Simulation summary

a (001)-oriented tetragonal Cu2BeGeTe4 surface [I-4, #82] (terminated by half a layer of CuGe over 2 Te, from the bulk band edges) was studied in HSE06 hybrid DFT, where its surface ionization potential (IP) equals 4.80 eV.
a (010)-oriented orthorhombic Dy3InS6 surface [Pnnm, #58] (terminated by Dy over S and S, from the bulk band edges) was studied in r2SCAN meta-GGA (remark: 4f levels left out), where its surface ionization potential (IP) equals 5.13 eV.
a (100)-oriented tetragonal Rb2CoF4 surface [I4/mmm, #139] (terminated by Rb2CoF4 over Rb2CoF4, from the bulk band edges) was studied in HSE06 hybrid DFT, where its surface ionization potential (IP) equals 5.40 eV.
Within r2SCAN meta-GGA, a (100)-oriented tetragonal Ba9Ge4O surface [I4/m, #87] (terminated by Ge over Ba, from the bulk band edges) is found to have a surface ionization potential (IP) of 2.71 eV.
Within r²SCAN+rVV10, the (0001) surface of HgGa2Se2 [R-3m] (ending in Hg over Se, from the bulk band edges) is found to have a surface ionization potential (IP) of 5.57 eV.
Within r²SCAN+D4, a (011)-oriented monoclinic AcSiSe3 surface [P2_1/c, #14] is found to have a surface ionization potential (IP) of 5.17 eV.
a (001)-oriented triclinic RbH2I3O9 surface [P1, #1] (terminated by IO (out of IO2) over H (out of HI) and O, from the bulk band edges) was studied in r2SCAN meta-GGA, where its surface ionization potential (IP) equals 6.28 eV.
Within HSE06 hybrid DFT, a (10-11)-oriented trigonal Ba2LaFe3O9 surface [P-3m1, #164] (terminated by half a layer of FeO2 over O, from the bulk band edges) is found to have a surface ionization potential (IP) of 5.20 eV.
a (010)-oriented monoclinic CuHgInTe3 surface [Cm, #8] (t_film = 11.1 Å) was studied in HISS, where its surface ionization potential (IP) equals 5.48 eV.
Within HSE06 hybrid DFT, a (010)-oriented monoclinic Sn2SiS4 surface [P2_1/c, #14] (terminated by S over S and S, from the bulk band edges) is found to have a surface ionization potential (IP) of 6.23 eV.
a (001)-oriented monoclinic Cu2MgV2O8 surface [P2_1/c, #14] (terminated by O over Mg, from the bulk band edges) was studied in HSE06 hybrid DFT, where its surface ionization potential (IP) equals 7.71 eV.
a (012)-oriented orthorhombic BaTi4O9 surface [Pmmn, #59] (terminated by O over Ba (out of BaTi2O), TiO3, Ti, O, O, O, O, Ti2O (out of BaTi2O) and O, from the bulk band edges) was studied in r2SCAN meta-GGA, where its surface ionization potential (IP) equals 6.57 eV.
a (1-10)-oriented triclinic Ag2AsPSe4 surface [P1, #1] (terminated by Se over As, Se and Ag, from the bulk band edges) was studied in r²SCAN+rVV10, where its surface ionization potential (IP) equals 5.64 eV.
Within BLYP, the (001) surface of Al2O3 [P21/c] (7.5 Å film) is found to have a surface ionization potential (IP) of 6.56 eV.
Within HSE06 hybrid DFT, a (210)-oriented perovskite KNiF3 surface (terminated by NiF2 over KF, from the bulk band edges) is found to have a surface ionization potential (IP) of 7.59 eV.
A two-dimensional crystal of orthorhombic SiTe [Cmc2_1, #36] (thickness of 3 layers) was studied in r²SCAN+D3(BJ), where its surface ionization potential (IP) equals 4.65 eV.
Within BEEF-vdW, a (100)-oriented tetragonal FrLiMgTe2 surface [I-4m2, #119] (t_film = 6.9 Å) (remark: doubtful: the cells may differ in a second way, such as a distortion that only some of them made, so their differences needn't come from the stated change) is found to have a surface ionization potential (IP) of 4.50 eV.
Within r2SCAN meta-GGA, a (1-11)-oriented triclinic Rb2Te3O7 surface [P-1, #2] is found to have a surface ionization potential (IP) of 5.12 eV.
a (01-12)-oriented rhombohedral SrMnF6 surface [R-3, #148] was studied in r²SCAN+U, where its surface ionization potential (IP) equals 9.63 eV.
Within r²SCAN+rVV10, a (100)-oriented olivine-type Ca2SiSe4 surface is found to have a surface ionization potential (IP) of 5.74 eV.
a (010)-oriented monoclinic GaV3O8 surface [Cm, #8] (terminated by GaV3O8 over GaV3O8, from the bulk band edges) was studied in HSE06 hybrid DFT, where its surface ionization potential (IP) equals 6.49 eV.
Within HSE12, a two-dimensional crystal of monoclinic ordered In0.5Ga0.5Se [C2/m, #12] (thickness of 2 layers) is found to have a surface ionization potential (IP) of 6.27 eV.
Within HSE06 hybrid DFT, a (210)-oriented tetragonal TiSnO3 surface (terminated by half a layer of SnO over TiO2, from the bulk band edges) is found to have a surface ionization potential (IP) of 5.70 eV.
Within vdW-DF2, a (111)-oriented cubic Ba2OsH6 surface [Fm-3m, #225] (t_film = 13.8 Å) is found to have a surface ionization potential (IP) of 2.40 eV.
Within HSE06 hybrid DFT, the (110) surface of AgBi3O6 [P2/m] (ending in O over O and O, from the bulk band edges) is found to have a surface ionization potential (IP) of 6.29 eV.
Within HSE06 hybrid DFT, a (10-11)-oriented rhombohedral Ba4TiRu3O12 surface [R-3m, #166] (terminated by Ti over Ba, from the bulk band edges) is found to have a surface ionization potential (IP) of 4.60 eV.
Within r2SCAN meta-GGA, the (110) surface of TaRhSn [F-43m] (ending in TaRhSn over TaRhSn, from the bulk band edges) is found to have a surface ionization potential (IP) of 4.98 eV.
Within r2SCAN meta-GGA, the (11-20) surface of Ca2SnTe3 [P-3m1] (6.7 Å film) is found to have a surface ionization potential (IP) of 4.01 eV.
a (001)-oriented orthorhombic SrTi2O5 surface [Cmcm, #63] (terminated by half a layer of SrO over O, from the bulk band edges) was studied in r2SCAN meta-GGA, where its surface ionization potential (IP) equals 4.93 eV.
a (100)-oriented monoclinic MnP2O6 surface [C2/c, #15] (terminated by O over P, from the bulk band edges) was studied in r²SCAN+U, where its surface ionization potential (IP) equals 7.42 eV.
a (001)-oriented orthorhombic ZnSnAsP surface [I2_12_12_1, #24] (terminated by half a layer of As over Sn, from the bulk band edges) was studied in HSE06 hybrid DFT, where its surface ionization potential (IP) equals 5.34 eV.
Within r2SCAN meta-GGA, the (100) surface of NaMn2NS [P4mm] is found to have a surface ionization potential (IP) of 3.86 eV.